Compound & Symmetry & System & Theory & Result \\
\hline
Ba3Ga2Ge2 & C2/m & - & DFT-r2SCAN & mean interband ε2 from 800 to 2500 nm 16 \\
SrLaFe9Pt3InSb36 & P3 & - & DFT-r2SCAN & energy of formation -0.18 eV per atom \\
(010) monoclinic scandia surface & - & Sc2O3 termination above Sc2O3 & DFT-r2SCAN & calculated gap at face 3.64 eV \\
BaLaBiO4 & Imma & - & DFT-r2SCAN & elastic constant (C44) 38.0 GPa; elastic constant (C55) 31.9 GPa; elastic constant (C66) 15.8 GPa \\